Within r2SCAN+rVV10, La<sub>2</sub>SbO<sub>5</sub> in P-1 is found to have a unit cell volume of 997.1 Å³, a number of formula units Z of 8 and a volume per atom of 15.58 Å³.
Cu2CdSnS2Te2 in Fmm2 was studied in PET-OMat-S (machine-learned potential), where its cell volume equals 835.9 Å³ and its number of formula units Z equals 4.
the Ru-Rh compound RuRh<sub>3</sub> in P4/mmm was studied in LDA, where its unit-cell volume equals 52.97 Å³ and its number of atoms in the cell equals 4.
Within r2SCAN, Lu<sub>3</sub>HfN<sub>4</sub> (lutetium hafnium nitride) in Cmmm is found to have a conventional cell volume (Z = 2) of 204.2 Å³.
Ti in Fddd was studied in SevenNet-0 (machine-learned potential) (remark: doubtful: it relaxed to a cell whose proportions differ from the given one's by over 8%), where its conventional cell volume (8 atoms) equals 139.1 Å³.
Within rev-vdW-DF2, La2O in R-3m is found to have a cell volume (hexagonal axes) of 226.3 Å³, a number of formula units Z of 3 and a volume per atom of 25.14 Å³.
Within PBE, the W-Mo compound WMo in Cmmm is found to have a volume of the unit cell of 63.74 Å³ and a number of formula units Z of 2.
Within PET-MAD-S 1.6+D3(BJ) (machine-learned potential), ordered In<sub>0.625</sub>Ga<sub>0.375</sub>Te<sub>0.25</sub>Se<sub>0.5</sub>S<sub>0.25</sub> in Pm is found to have a cell volume V of 450.7 Å³ and a number of atoms in the cell of 16.
Tl<sub>3</sub>CeSb<sub>2</sub>Te<sub>6</sub> in C2/m was studied in r2SCAN+rVV10, where its unit-cell volume equals 830.4 Å³ and its number of formula units Z equals 2.
Within MACE-MPA-0 (machine-learned potential), TaCoGe (tantalum cobalt germanide) in F-43m is found to have a cell volume V of 187.6 Å³, a number of atoms in the cell of 12 and a volume per atom of 15.63 Å³.
Within PET-OMat-S (machine-learned potential), the Mn-Fe-Pt-Ni compound MnFePt<sub>2</sub>Ni<sub>2</sub> in P2 (remark: doubtful) is found to have a unit cell volume of 78.25 Å³, a number of atoms in the cell of 6 and a volume per atom of 13.04 Å³.
Within HSE06, Sr<sub>2</sub>Hf<sub>2</sub>ZrO<sub>8</sub> (strontium hafnium zirconium oxide) in C2/m is found to have a unit cell volume (Z = 2) of 396.1 Å³.
Within r2SCAN, La<sub>4</sub>Bi<sub>2</sub>MgO<sub>4</sub> (lanthanum bismuth magnesium oxide) in Cmce is found to have a volume of the unit cell (Z = 4) of 938.5 Å³ and a volume per atom of 21.33 Å³.
Within r2SCAN, Ag2HgSbTe4 in I-42m is found to have a volume of the conventional unit cell of 555.9 Å³ and a number of atoms in the cell of 16.
Within rSCAN, B2 AgMg in Pm-3m is found to have a unit cell volume of 36.18 Å³ and a number of atoms in the cell of 2.
Within PBEsol, NaFeS2 in I-42d is found to have a unit cell volume (16 atoms) of 351.6 Å³.
Fe4Co2Ni2C in I4/mmm was studied in r2SCAN, where its unit cell volume (Z = 2) equals 196.4 Å³.
Within r2SCAN, B5N4P in I-4 is found to have a unit cell volume of 139.9 Å³, a number of atoms in the cell of 20 and a volume per atom of 6.994 Å³.
Bi<sub>2</sub>MgO<sub>4</sub> (bismuth magnesium oxide) in C2/m was studied in r2SCAN, where its conventional cell volume equals 210.3 Å³ and its number of atoms in the cell equals 14.
ordered BaSe<sub>0.75</sub>Te<sub>0.25</sub> in I4/mmm was studied in PBEsol, where its volume of the unit cell equals 593.9 Å³ and its number of atoms in the cell equals 16.
Within optB86b-vdW, ordered Ba<sub>0.5</sub>Sr<sub>0.5</sub>Te in R-3m is found to have a volume of the conventional unit cell (hexagonal axes) of 475.8 Å³, a number of atoms in the cell of 12 and a volume per atom of 39.65 Å³.
Within HISS+SOC, the Ir-Ag-Cu-Al compound IrAgCu<sub>2</sub>Al<sub>4</sub> in P3m1 is found to have a cell volume V (Z = 1) of 120.0 Å³.
Within rev-vdW-DF2, TiSe2 in P63/mmc is found to have a unit cell volume (Z = 4) of 255.4 Å³.
Within EAM (force field), D023 MgAg<sub>3</sub> is found to have a unit cell volume (16 atoms) of 290.6 Å³.